Computed values

YPdAl [P21/m] by r²SCAN => unit cell volume (Z = 6) 358.0 Å³
In4HgSe3 [P2/c] by PET-MAD-S 1.6 (machine-learned potential) => unit-cell volume (16 atoms) 413.3 Å³, volume per atom 25.83 Å³
NdTh8 [I4/mmm] by r²SCAN => conventional cell volume (18 atoms) 580.1 Å³
Mg4ClF7 [Pm] by PBEsol (remark: doubtful: two programs disagree under PBEsol) => unit cell volume 173.0 Å³, number of atoms in the cell 12
SnSi2O6 [C2] by PBE => unit cell volume 267.9 Å³, number of formula units Z 2
Co3Fe(PO4)4 [Pm] by r2SCAN+U => cell volume V (24 atoms) 270.0 Å³
W2MoO9 [P-3m1] by PBEsol => volume of the unit cell (Z = 1) 164.0 Å³
wolframite-type ScTaO4 [P2/c] by HSE06 => volume of the unit cell (Z = 2) 140.0 Å³
lithium boron nitride [P42/mnm] by SOGGA => unit cell volume (Z = 2) 109.7 Å³, volume per atom 9.140 Å³
CsV3Pb4Bi [P6/mmm] by r²SCAN => volume of the unit cell (9 atoms) 268.2 Å³
stannite Ag2ZnGeSe4 by r2SCAN+rVV10 => unit cell volume 390.7 Å³, number of formula units Z 2, volume per atom 24.42 Å³
Cs3Mo2F9 [R3m] by r2SCAN+U => unit cell volume (hexagonal axes, 42 atoms) 840.4 Å³
ScAlN2 [P4/mmm] by PBE => unit cell volume 40.69 Å³, number of formula units Z 1
Y3As4 [I-43d] by r²SCAN => volume of the conventional unit cell 639.0 Å³, number of formula units Z 4
Sc2O2Se [I4/mmm] by HSEsol => conventional cell volume (10 atoms) 143.4 Å³
BaGa [R-3m] by r2SCAN+rVV10 => cell volume V (hexagonal axes, Z = 6) 462.7 Å³
MgTi3Pt4 [R-3m] by PBEsol => volume of the unit cell (hexagonal axes, Z = 3) 377.7 Å³, volume per atom 15.74 Å³
wurtz-stannite MgCu2SiS4 by PBE => volume of the unit cell 305.0 Å³, number of atoms in the cell 16
Am2(CN2)3 [C2/m] by r²SCAN => cell volume V 304.0 Å³, number of formula units Z 2
magnesium pyroborate [P21/c] by r²SCAN => cell volume V 341.3 Å³, number of formula units Z 4
In2Ga3Sb5 [R3m] by SevenNet-l3i5 (machine-learned potential) => cell volume V (hexagonal axes) 980.3 Å³, number of formula units Z 3, volume per atom 32.68 Å³
Ca4HfNb3N8 [R-3m] by r²SCAN => volume of the unit cell (hexagonal axes) 590.4 Å³, number of formula units Z 3
LiPtAl2 [Fm-3m] by r2SCAN+rVV10 => unit cell volume (Z = 4) 219.9 Å³, volume per atom 13.74 Å³
KLiVF6 [F-43m] by PBE+U => unit cell volume 510.7 Å³, number of atoms in the cell 36
NaTl2GaF6 [Fm-3m] by HSE06 => cell volume (Z = 4) 618.4 Å³
Hg2PoSe [Pmmn] by r2SCAN+rVV10 => conventional cell volume 259.3 Å³, number of atoms in the cell 8
Mg2PN3 [Cmc21] by r²SCAN => volume of the unit cell (Z = 4) 258.7 Å³
aragonite CaCO3 [Pnma] by HSE06 => volume of the unit cell (20 atoms) 228.2 Å³, volume per atom 11.41 Å³
SmCu4P2 [P42/mnm] by r²SCAN => unit cell volume 201.0 Å³, number of atoms in the cell 14, volume per atom 14.36 Å³
Si2GeSn [P-6m2] by r²SCAN => cell volume V 193.1 Å³, number of atoms in the cell 8, volume per atom 24.13 Å³
TiMoN2 [P-6m2] by optB88-vdW => cell volume V 45.93 Å³, number of atoms in the cell 4, volume per atom 11.48 Å³
La2PTe [P4/mmm] by PBEsol => conventional cell volume (Z = 1) 118.7 Å³